At the DFT (r2SCAN) level, GaRhNiLaP in P4/nmm shows a volume of 17.0 Å³/atom. At the DFT (r2SCAN) level, Cu$_{2}$Hf$_{3}$Ge$_{3}$ in Cmcm shows a volume of 16.4 Å³/atom. According to DFT (r2SCAN), Mg8Pd2Cu in C2/m has a volume of 18.6 Å³/atom. According to DFT (r2SCAN), InNi$_{3}$ in Pm-3m (-2.4% uniaxial strain along [001]) has a volume of 12.6 Å³/atom. At the HISS level, NiGe$_{3}$Se$_{2}$Te$_{2}$ in Cm (remark: doubtful: it relaxed to a cell whose proportions differ from the given one's by over 8%) shows a volume of 25.0 Å³/atom. According to DFT (r2SCAN), Mg$_{2}$SrF$_{6}$ in P-31m has a volume of 13.6 Å³/atom. According to DFT (r2SCAN), Ni5Cu in Cmmm has a volume of 10.6 Å³/atom. At the DFT (r2SCAN) level, H4PbPCl3 in R3 shows a volume of 20.0 Å³/atom. According to DFT (r2SCAN), Sn$_{2}$GaY in I4/mmm has a volume of 23.6 Å³/atom. At the DFT (PBEsol) level, SnPb$_{4}$STe$_{4}$ in I4/mmm (-2.4% uniaxial strain along [001]) shows a volume of 31.0 Å³/atom. According to hybrid DFT (HSE06), KCuS in Cmcm has a volume of 32.2 Å³/atom. At the DFT (r2SCAN) level, GaAuTa$_{4}$C$_{2}$ in P-6m2 shows a volume of 14.5 Å³/atom. At the DFT-LDA level, Sc$_{4}$La in I4/mmm (+2.4% uniaxial strain along [001]) shows a volume of 25.1 Å³/atom. According to DFT (r2SCAN), orthorhombic NiMnGe in Pnma has a volume of 13.2 Å³/atom. At the DFT (r2SCAN) level, Zn$_{2}$Ni$_{3}$La in P6/mmm shows a volume of 15.2 Å³/atom. At the DFT (PBEsol) level, In$_{11}$Ta$_{5}$ in P4mm shows a volume of 20.1 Å³/atom.